First-principles data

calcium gadolinium ruthenium oxide Ca₂GdRuO₆ (C2/m, #12), (111) slab
functional: r2SCAN+rVV10
remark: about 1.1 eV less on a face of like energy
surface semilocal electron affinity: 4.09 eV
surface semilocal ionisation energy: 5.19 eV

scandium copper zinc silicide Sc₃CuZn₃Si₂ (P-62m, #189)
functional: DFT-r2SCAN
bulk modulus: 107 GPa

Rb3Ce2SnS6 (C2/m)
functional: r2SCAN+rVV10
energy of formation: -1.7 eV per atom

intermetallic CaPd₈Al₄ (I4/mmm, #139)
functional: DFT-r2SCAN
reflectance (450 nm): 53 %
reflectance (550 nm): 54 %
reflectance (633 nm): 61 %
reflectance (650 nm): 63 %

intermetallic SrCaGa (Pnma, #62)
functional: DFT-r2SCAN
electrons per atom (filled shells, Ga 4s): 1.7
band centre from the Fermi level (filled shells, Ga 4s): -5.60 eV
electrons per atom (filled shells, Ga 4p): 3.5
band centre from the Fermi level (filled shells, Ga 4p): -0.89 eV

strontium orthotellurate (R-3, #148)
functional: r2SCAN shifted to the HSE06 gap
refractive index at long wavelengths: 1.76
electronic permittivity: 3.10
refractive index at 589 nm: 1.79
birefringence at long wavelengths: 0.013
birefringence at 589 nm: 0.013
Abbe number: 46

Li4AuTl3 (P4/mmm)
functional: DFT-r2SCAN
nearest neighbours (Li–Li): 2.71 Å
nearest neighbours (Li–Au): 2.74 Å
nearest neighbours (Li–Tl): 2.95 Å

manganese carbonate (Pnma, #62)
functional: r2SCAN+U
Neel temperature: 45 K
mean field temperature: 71 K
Curie Weiss temperature: -92 K
magnon bandwidth: 7.5 meV
fastest magnon speed: 3.6 km/s
slowest magnon speed: 1.8 km/s
expt.: MnCO3 (R-3c): Curie-Weiss temperature = -64.5 K; MnCO3 (rhombohedral, R-3c): Néel temperature = 32.5 K (weak ferromagnetism below TN)

TiCr2Mn (F-43m)
functional: DFT-r2SCAN
magnetisation: 0.18 T
spin polarisation at Fermi level: -84 %

magnesium cobalt germanide MgCo₂Ge₂ (I4/mmm, #139), (001) slab, NM calculation
functional: DFT-r2SCAN
surface energy: 0.9 J/m²

B₂CaH₁₆N₄ (C2/m, #12)
functional: r2SCAN+rVV10
bulk over shear modulus: 2.22
longitudinal sound speed: 5.19 km/s
transverse sound speed: 2.75 km/s
mean sound speed: 3.08 km/s
Debye temperature: 461 K
minimum lattice thermal conductivity: 1.5 W/(m K)

C₂₀H₁₈N₂O₈ (P-1, #2)
functional: r2SCAN+rVV10 shifted to the HSE06 gap
refractive index at 589 nm (at 64° from a): 1.49
refractive index at 589 nm (at 26° from a): 1.83
refractive index at 589 nm (at 29° from c): 2.27

Ba₅SSe₄ (Immm, #71)
functional: r2SCAN+rVV10
electron density of states mass: 1.0 m_e
effective density of conduction states at 300 K: 2.6e+19 per cm³
distance to the next conduction band: 0.04 eV
hole mass: 0.86 m_e
hole density of states mass: 2.2 m_e
effective density of valence states at 300 K: 8e+19 per cm³

lanthanum bismuth telluride La₄BiTe₃ (R-3m, #166)
functional: r2SCAN+rVV10
states at the Fermi level per eV per atom of its element (La 5d): 0.82
states at the Fermi level per eV per atom of its element (La 4f): 0.19
states at the Fermi level per eV per atom of its element (Bi 6s): 0.003
states at the Fermi level per eV per atom of its element (Bi 6p): 0.092
states at the Fermi level per eV per atom of its element (Te 5s): 0.004
states at the Fermi level per eV per atom of its element (Te 5p): 0.068

Al3CrO6 (R3)
functional: r2SCAN+U
nearest neighbours (Al–O): 1.84 Å
nearest neighbours (Cr–O): 1.96 Å

β-(Al₀.₂₅Ga₀.₇₅)₂O₃/β-Al₀.₅In₀.₅GaO₃ heterojunction grown on β-Ga₂O₃(001)
functional: a dielectric-dependent hybrid+SOC
remark: this method failed a lab check: barrier for holes
hole barrier from the first layer into the second: -0.167 eV

B₂MgO₆Ra₂ (R-3m, #166)
functional: DFT-r2SCAN
density: 6.78 g/cm³
energy above competing phases: -22 meV/atom
cohesive energy: 6.03 eV/atom

iron gallium germanide Fe₂Ga₂Ge₃ (P-4m2, #115)
functional: DFT-r2SCAN
remark: the magnetic order is undecided
net moment: 0.7 μB per atom

palladium bismuth phosphide Pd₃BiP (Pnma, #62)
functional: DFT-r2SCAN
permittivity at 633 nm (ε1): -7.3
permittivity at 633 nm (ε2): 20

Hg7P4Br6 (P21/c)
functional: DFT-HSE06
theoretical least direct gap: 2.58 eV
theoretical band gap with spin-orbit coupling: 2.41 eV
theoretical least direct gap with spin-orbit coupling: 2.55 eV

TbCu2Si2 (I4/mmm)
functional: DFT-r2SCAN
elastic constant (C11): 228 GPa
elastic constant (C12): 57.6 GPa
elastic constant (C13): 87.4 GPa
elastic constant (C33): 217 GPa
elastic constant (C44): 96.4 GPa
elastic constant (C66): 70.1 GPa

Cu3GeTe4 (I-42m)
functional: r2SCAN+rVV10
density: 6.23 g/cm³
energy above competing phases: -9 meV/atom
cohesive energy: 3.43 eV/atom
states at Fermi level: 0.41 per eV per atom

La₄S₄Te₃ (C2/m, #12)
functional: r2SCAN+rVV10
band centre from the valence band top (filled shells, Te 5p): -1.40 eV
electrons per atom (filled shells, S 3p): 4.7
band centre from the valence band top (filled shells, S 3p): -1.88 eV

palladium indium antimonide Pd₉InSb₂ (P4/mmm, #123)
functional: DFT-r2SCAN
states at Fermi level with spin-orbit coupling: 0.34 per eV per atom

sodalite-type tetracalcium trialuminate
functional: HSE12s
theoretical band gap: 5.8 eV

wurtzite beryllium oxide (P6₃mc, #186), V_Be-V_Be associate
functional: DFT-r2SCAN
remark: v_Be–v_Be(-3) may not be converged; v_Be–v_Be can rearrange into a lower defect
binding energy (positive if they attract) (v_Be(-2) + v_Be(-1) → v_Be–v_Be(-3)): -0.67 eV

Pt14CuGe (Cmmm)
functional: DFT-r2SCAN
plasma frequency: 6.44 eV
rms Fermi velocity: 5.23 ×10⁵ m/s
resistivity times mean free path: 6.86 ×10⁻¹⁶ Ω m²
lowest plasma frequency: 5.63 eV
highest plasma frequency: 6.82 eV
resistivity times mean free path along best axis: 6.15 ×10⁻¹⁶ Ω m²

titanium substitution for cobalt at the seven-fold CoSi₂(001)/Si(001) interface, 1.69×10¹⁴/cm²
functional: DFT-r2SCAN
remark: another sort of site lies lower; the contact is strongly strained; a lone dopant may differ; an idealized interface; this method failed its lab check
energy relative to the main interface site (as an interstitial, in the interior of Si): 1.61 eV
energy relative to the main interface site (as an interstitial, in the interface): -1.52 eV
energy relative to the main interface site (in place of Co, in the first atomic layer of CoSi2): 0.00 eV
energy relative to the main interface site (in place of Co, in the third atomic layer of CoSi2): 0.33 eV
energy relative to the main interface site (in place of Co, in the interior of CoSi2): 0.83 eV
energy relative to the main interface site (as an interstitial, in the interior of CoSi2): -1.17 eV

BrGaS (Pmn2₁, #31), Pb_Ga, sublattice concentration 1/8
functional: rVV10
net spin moment of the cell: 0.941 μB
largest spin moment on one atom: 0.273 μB

Na2AgCdBr6 (P1)
functional: DFT-HSE06
theoretical band gap: 1.0 eV

calcium scandium sulfide Ca₂ScS₃ (P-3m1, #164)
functional: DFT-r2SCAN
energy of formation: -2.3 eV per atom

Ba2PdAu3Ga4 (P-4m2), neutral Pd-on-Ga antisite (site 1 of 3), 30-atom cell
functional: DFT-r2SCAN
mean outward shift of the defect site's first shell of neighbours: 0.110 Å
largest shift of a host atom: 0.151 Å